First-principles data

Sc2O3 (space group R-3c, rhombohedral) by MACE-MPA-0 (machine-learned potential) -> unit-cell volume (hexagonal axes) 358.6 Å³, number of formula units Z 6
rock-salt LaN (space group Fm-3m, cubic) by PET-OMat (a learned potential that was trained on PBE), at its own relaxed structure and not DFT's -> unit-cell volume (Z = 4) 149.5 Å³
ordered AlP0.6As0.4 (space group I-4m2, tetragonal) by PET-OMat-S+D3(BJ) (machine-learned potential) -> unit-cell volume 424.4 Å³, number of atoms in the cell 20
rock-salt RbH (space group Fm-3m) by LDA -> unit-cell volume 194.3 Å³, number of formula units Z 4
CdZn2S3 (space group Cc, monoclinic) by PET-OMAD-S (machine-learned potential) -> unit-cell volume 501.5 Å³, number of atoms in the cell 24
Mn4PdPt (space group Amm2, orthorhombic) by GGA-PBEsol (remark: doubtful) -> unit-cell volume (Z = 2) 151.4 Å³
L12 FeNi3 (space group Pm-3m) by BLYP -> unit-cell volume (Z = 1) 46.64 Å³
NdGa (space group Cmcm, orthorhombic) by GGA-PBEsol -> unit-cell volume (8 atoms) 201.8 Å³, volume per atom 25.23 Å³
PtAuSn4 (space group P4/mmm) by PET-MAD-S 1.6 (machine-learned potential) -> unit-cell volume (6 atoms) 144.8 Å³
BaMg14Ga (space group Amm2, orthorhombic) by r²SCAN -> unit-cell volume (32 atoms) 775.3 Å³
Co2AlB2 (space group Cmmm, orthorhombic) by r²SCAN -> unit-cell volume 88.40 Å³, number of formula units Z 2
TaNbO5 (space group P2/m, monoclinic) by PET-MAD-S 1.6 (machine-learned potential) -> unit-cell volume (14 atoms) 250.5 Å³
LiBiZr2O6 (space group P4/mmm, tetragonal) by SevenNet-0+D3(BJ) (machine-learned potential) -> unit-cell volume 140.3 Å³, number of formula units Z 1
AgSc2PuO8 (space group C2/m, monoclinic) by r²SCAN -> unit-cell volume 306.2 Å³, number of atoms in the cell 24
CuAu-ordered Ga2PAs (space group P-4m2) by PBE+D3 (remark: doubtful) -> unit-cell volume 86.38 Å³, number of atoms in the cell 4, volume per atom 21.60 Å³
InGa3AsBi3 (space group Amm2, orthorhombic) by r2SCAN+rVV10 -> unit-cell volume 489.5 Å³, number of atoms in the cell 16
VFeRh (space group I4mm) by r²SCAN -> unit-cell volume (Z = 2) 79.32 Å³
TiPdGe (space group P-6m2, hexagonal) by LDA -> unit-cell volume 44.22 Å³, number of atoms in the cell 3, volume per atom 14.74 Å³
Y2PdGe (space group P2_1/m, monoclinic) by r²SCAN -> unit-cell volume 184.1 Å³, number of formula units Z 2
V4Ta (space group R-3m, rhombohedral) by r2SCAN+SOC -> unit-cell volume (hexagonal axes) 213.6 Å³, number of atoms in the cell 15
NbCrN (space group P4/nmm, tetragonal) by r²SCAN -> unit-cell volume (6 atoms) 66.61 Å³
α-cristobalite SiO2 by MACE-MPA-0 (machine-learned potential) -> unit-cell volume 186.1 Å³, number of formula units Z 4
Ti5NbNi6 (space group Immm) by r²SCAN -> unit-cell volume 321.2 Å³, number of atoms in the cell 24
Pd6AlBBi (space group P-6) by PET-OMat-S (machine-learned potential) -> unit-cell volume (9 atoms) 138.2 Å³, volume per atom 15.35 Å³